DFT results

compound  symmetry  case  theory  remark  result
In4Te3  Pnnm  electrons  HSE06 + SOC  -  Seebeck coefficient at 900 K (doping 1e+18 per cm³) -215 μV/K; Seebeck coefficient at 900 K (doping 1e+19 per cm³) -336 μV/K; Seebeck coefficient at 900 K (doping 1e+20 per cm³) -208 μV/K; Seebeck coefficient at 900 K (doping 1e+21 per cm³) -77 μV/K
Sm₂SCl₄  C2/c  p-type conduction  r2SCAN + SOC  -  Seebeck coefficient at 900 K (doping 1e+18 per cm³) 800 μV/K; Seebeck coefficient at 900 K (doping 1e+19 per cm³) 602 μV/K; Seebeck coefficient at 900 K (doping 1e+20 per cm³) 404 μV/K; Seebeck coefficient at 900 K (doping 1e+21 per cm³) 206 μV/K
Ca₆ZrO₈  Fm3̄m  p-type conduction  HSE06 + SOC  -  Seebeck coefficient at 900 K (doping 1e+18 per cm³) 881 μV/K; Seebeck coefficient at 900 K (doping 1e+19 per cm³) 683 μV/K; Seebeck coefficient at 900 K (doping 1e+20 per cm³) 484 μV/K; Seebeck coefficient at 900 K (doping 1e+21 per cm³) 286 μV/K
SnB₂O₃F₂  P31m  conduction electrons  HSE06 + SOC  -  Seebeck coefficient at 900 K (doping 1e+18 per cm³) -757 μV/K; Seebeck coefficient at 900 K (doping 1e+19 per cm³) -558 μV/K; Seebeck coefficient at 900 K (doping 1e+20 per cm³) -361 μV/K; Seebeck coefficient at 900 K (doping 1e+21 per cm³) -173 μV/K
Rb₂LiDyBr₆  Fm3̄m  conduction electrons  HSE06  -  Seebeck coefficient at 900 K (doping 1e+18 per cm³) -794 μV/K; Seebeck coefficient at 900 K (doping 1e+19 per cm³) -596 μV/K; Seebeck coefficient at 900 K (doping 1e+20 per cm³) -398 μV/K; Seebeck coefficient at 900 K (doping 1e+21 per cm³) -204 μV/K
FeAs₄  C2/m  p-type conduction  r2SCAN + SOC  The undoped crystal's own electrons and holes change the coefficient by 10 μV/K or more up to 10¹⁸ per cm³ at 300 K, up to 10¹⁹ at 600 K and up to 10²⁰ at 900 K, and the second set's often at heavier doping and lower temperature too. Those values hang on the gap, and on giving electrons and holes the same relaxation time. r2SCAN usually makes a gap too narrow. HSE06 gives these bands a gap of 0.66 eV  Seebeck coefficient at 900 K (doping 1e+18 per cm³) 44 μV/K; Seebeck coefficient at 900 K (doping 1e+19 per cm³) 90 μV/K; Seebeck coefficient at 900 K (doping 1e+20 per cm³) 188 μV/K; Seebeck coefficient at 900 K (doping 1e+21 per cm³) 101 μV/K
SiAsTe₃  R3̄  p-type conduction  r2SCAN + SOC  The undoped crystal's own electrons and holes change the coefficient by 10 μV/K or more up to 10¹⁸ per cm³ at 600 K and up to 10¹⁹ at 900 K, and the second set's often at heavier doping and lower temperature too. Those values hang on the gap, and on giving electrons and holes the same relaxation time. r2SCAN usually makes a gap too narrow. HSE06 gives these bands a gap of 0.89 eV  Seebeck coefficient at 900 K (doping 1e+18 per cm³) 72 μV/K; Seebeck coefficient at 900 K (doping 1e+19 per cm³) 417 μV/K; Seebeck coefficient at 900 K (doping 1e+20 per cm³) 262 μV/K; Seebeck coefficient at 900 K (doping 1e+21 per cm³) 84 μV/K
Zn4B6O12Te  I-43m  holes  HSE06 + SOC  The holes are so heavy that they may hop rather than move in bands, which the calculation assumes  Seebeck coefficient at 900 K (doping 1e+18 per cm³) 831 μV/K; Seebeck coefficient at 900 K (doping 1e+19 per cm³) 633 μV/K; Seebeck coefficient at 900 K (doping 1e+20 per cm³) 434 μV/K; Seebeck coefficient at 900 K (doping 1e+21 per cm³) 232 μV/K
CaPO3F·2H2O  P-1  holes  r2SCAN + SOC  The holes are so heavy that they may hop rather than move in bands, which the calculation assumes  Seebeck coefficient at 900 K (doping 1e+18 per cm³) 814 μV/K; Seebeck coefficient at 900 K (doping 1e+19 per cm³) 616 μV/K; Seebeck coefficient at 900 K (doping 1e+20 per cm³) 417 μV/K; Seebeck coefficient at 900 K (doping 1e+21 per cm³) 217 μV/K
Hg₂CdSe₃  Cc  conduction electrons  r2SCAN + SOC  The undoped crystal's own electrons and holes change the coefficient by 10 μV/K or more up to 10¹⁸ per cm³ at 300 K, up to 10¹⁸ at 600 K and up to 10¹⁹ at 900 K, and the second set's often at heavier doping and lower temperature too. Those values hang on the gap, and on giving electrons and holes the same relaxation time. r2SCAN can close a real gap  Seebeck coefficient at 900 K (doping 1e+18 per cm³) -61 μV/K; Seebeck coefficient at 900 K (doping 1e+19 per cm³) -82 μV/K
BaIn₂O₄  Pnma  conduction electrons  HSE06 + SOC  -  Seebeck coefficient at 900 K (doping 1e+18 per cm³) -474 μV/K; Seebeck coefficient at 900 K (doping 1e+19 per cm³) -280 μV/K; Seebeck coefficient at 900 K (doping 1e+20 per cm³) -113 μV/K
Co₂PdNb₄Se₁₂  C2/m  p-type conduction  r2SCAN + SOC  The undoped crystal's own electrons and holes change the coefficient by 10 μV/K or more up to 10²⁰ per cm³ at 300 K, up to 10²¹ at 600 K and up to 10²¹ at 900 K, and the second set's often at heavier doping and lower temperature too. Those values, of which some even have their sign reversed, hang on the overlap, and on giving electrons and holes the same relaxation time. r2SCAN can close a real gap  Seebeck coefficient at 900 K (doping 1e+20 per cm³) -6 μV/K; Seebeck coefficient at 900 K (doping 1e+21 per cm³) 32 μV/K
YCl₃  C2/m  conduction electrons  HSE06 + SOC  -  Seebeck coefficient at 900 K (doping 1e+18 per cm³) -771 μV/K; Seebeck coefficient at 900 K (doping 1e+19 per cm³) -572 μV/K; Seebeck coefficient at 900 K (doping 1e+20 per cm³) -375 μV/K; Seebeck coefficient at 900 K (doping 1e+21 per cm³) -182 μV/K
MgSc₂SnO₆  R3  p-type conduction  HSE06 + SOC  -  Seebeck coefficient at 900 K (doping 1e+18 per cm³) 896 μV/K; Seebeck coefficient at 900 K (doping 1e+19 per cm³) 697 μV/K; Seebeck coefficient at 900 K (doping 1e+20 per cm³) 499 μV/K; Seebeck coefficient at 900 K (doping 1e+21 per cm³) 300 μV/K
Cd₂P₃I  C2/c  conduction electrons  r2SCAN + SOC  -  Seebeck coefficient at 900 K (doping 1e+18 per cm³) -571 μV/K; Seebeck coefficient at 900 K (doping 1e+19 per cm³) -375 μV/K; Seebeck coefficient at 900 K (doping 1e+20 per cm³) -200 μV/K; Seebeck coefficient at 900 K (doping 1e+21 per cm³) -104 μV/K
Ba2LaTaO6  C2/m  holes  r2SCAN + SOC  -  Seebeck coefficient at 900 K (doping 1e+18 per cm³) 878 μV/K; Seebeck coefficient at 900 K (doping 1e+19 per cm³) 679 μV/K; Seebeck coefficient at 900 K (doping 1e+20 per cm³) 481 μV/K; Seebeck coefficient at 900 K (doping 1e+21 per cm³) 284 μV/K
CdBeSe₂  Pna2₁  conduction electrons  HSE06 + SOC  -  Seebeck coefficient at 900 K (doping 1e+18 per cm³) -429 μV/K; Seebeck coefficient at 900 K (doping 1e+19 per cm³) -238 μV/K; Seebeck coefficient at 900 K (doping 1e+20 per cm³) -88 μV/K
ZnAuF₅  P1̄  p-type conduction  HSE06 + SOC  -  Seebeck coefficient at 900 K (doping 1e+18 per cm³) 789 μV/K; Seebeck coefficient at 900 K (doping 1e+19 per cm³) 591 μV/K; Seebeck coefficient at 900 K (doping 1e+20 per cm³) 393 μV/K; Seebeck coefficient at 900 K (doping 1e+21 per cm³) 195 μV/K
Ta₂Rh₂InSb  I4̄2d  p-type conduction  r2SCAN + SOC  The undoped crystal's own electrons and holes change the coefficient by 10 μV/K or more up to 10¹⁹ per cm³ at 900 K, and the second set's often at heavier doping and lower temperature too. Those values hang on the gap, and on giving electrons and holes the same relaxation time. HSE06 gives these bands a gap of 1.21 eV  Seebeck coefficient at 900 K (doping 1e+18 per cm³) 202 μV/K; Seebeck coefficient at 900 K (doping 1e+19 per cm³) 492 μV/K; Seebeck coefficient at 900 K (doping 1e+20 per cm³) 314 μV/K; Seebeck coefficient at 900 K (doping 1e+21 per cm³) 159 μV/K
6H-SiC  -  conduction electrons  r2SCAN + SOC  -  Seebeck coefficient at 900 K (doping 1e+18 per cm³) -680 μV/K; Seebeck coefficient at 900 K (doping 1e+19 per cm³) -482 μV/K; Seebeck coefficient at 900 K (doping 1e+20 per cm³) -285 μV/K; Seebeck coefficient at 900 K (doping 1e+21 per cm³) -107 μV/K
BaLaMgTaO6  F-43m  holes  r2SCAN + SOC  -  Seebeck coefficient at 900 K (doping 1e+18 per cm³) 870 μV/K; Seebeck coefficient at 900 K (doping 1e+19 per cm³) 671 μV/K; Seebeck coefficient at 900 K (doping 1e+20 per cm³) 473 μV/K; Seebeck coefficient at 900 K (doping 1e+21 per cm³) 275 μV/K
Mg4ZnSe5  R3m  electrons  HSE06 + SOC  -  Seebeck coefficient at 900 K (doping 1e+18 per cm³) -432 μV/K; Seebeck coefficient at 900 K (doping 1e+19 per cm³) -240 μV/K; Seebeck coefficient at 900 K (doping 1e+20 per cm³) -80 μV/K
BaCl₂·2H₂O  P2₁/c  conduction electrons  r2SCAN + SOC  -  Seebeck coefficient at 900 K (doping 1e+18 per cm³) -524 μV/K; Seebeck coefficient at 900 K (doping 1e+19 per cm³) -328 μV/K; Seebeck coefficient at 900 K (doping 1e+20 per cm³) -148 μV/K
AuAsO₃  C2/m  p-type conduction  r2SCAN + SOC  The undoped crystal's own electrons and holes change the coefficient by 10 μV/K or more up to 10²⁰ per cm³ at 300 K, up to 10²⁰ at 600 K and up to 10²¹ at 900 K, and the second set's often at heavier doping and lower temperature too. Those values, of which some even have their sign reversed, hang on the overlap, and on giving electrons and holes the same relaxation time. r2SCAN can close a real gap. HSE06 gives these bands a gap of 0.30 eV  Seebeck coefficient at 900 K (doping 1e+18 per cm³) -21 μV/K; Seebeck coefficient at 900 K (doping 1e+19 per cm³) -18 μV/K; Seebeck coefficient at 900 K (doping 1e+20 per cm³) 9 μV/K; Seebeck coefficient at 900 K (doping 1e+21 per cm³) 75 μV/K
ScOCl  Pmmn  p-type conduction  HSE06 + SOC  -  Seebeck coefficient at 900 K (doping 1e+18 per cm³) 856 μV/K; Seebeck coefficient at 900 K (doping 1e+19 per cm³) 658 μV/K; Seebeck coefficient at 900 K (doping 1e+20 per cm³) 460 μV/K; Seebeck coefficient at 900 K (doping 1e+21 per cm³) 266 μV/K
GaTaO4  C2/m  holes  r2SCAN + SOC  The holes are so heavy that they may hop rather than move in bands, which the calculation assumes  Seebeck coefficient at 900 K (doping 1e+18 per cm³) 899 μV/K; Seebeck coefficient at 900 K (doping 1e+19 per cm³) 701 μV/K; Seebeck coefficient at 900 K (doping 1e+20 per cm³) 503 μV/K; Seebeck coefficient at 900 K (doping 1e+21 per cm³) 305 μV/K
Ba2Pd(PO4)2  C2/m  electrons  r2SCAN + SOC  -  Seebeck coefficient at 900 K (doping 1e+18 per cm³) -768 μV/K; Seebeck coefficient at 900 K (doping 1e+19 per cm³) -570 μV/K; Seebeck coefficient at 900 K (doping 1e+20 per cm³) -370 μV/K; Seebeck coefficient at 900 K (doping 1e+21 per cm³) -163 μV/K
HfP₂S₆  Fdd2  conduction electrons  r2SCAN + SOC  -  Seebeck coefficient at 900 K (doping 1e+18 per cm³) -740 μV/K; Seebeck coefficient at 900 K (doping 1e+19 per cm³) -542 μV/K; Seebeck coefficient at 900 K (doping 1e+20 per cm³) -344 μV/K; Seebeck coefficient at 900 K (doping 1e+21 per cm³) -145 μV/K
Ca2BiSbO6  R3  electrons  r2SCAN + SOC  -  Seebeck coefficient at 900 K (doping 1e+18 per cm³) -726 μV/K; Seebeck coefficient at 900 K (doping 1e+19 per cm³) -528 μV/K; Seebeck coefficient at 900 K (doping 1e+20 per cm³) -331 μV/K; Seebeck coefficient at 900 K (doping 1e+21 per cm³) -147 μV/K
wurtzstannite Cu₂ZnSnS₄  -  p-type conduction  HSE06 + SOC  -  Seebeck coefficient at 900 K (doping 1e+18 per cm³) 704 μV/K; Seebeck coefficient at 900 K (doping 1e+19 per cm³) 510 μV/K; Seebeck coefficient at 900 K (doping 1e+20 per cm³) 318 μV/K; Seebeck coefficient at 900 K (doping 1e+21 per cm³) 150 μV/K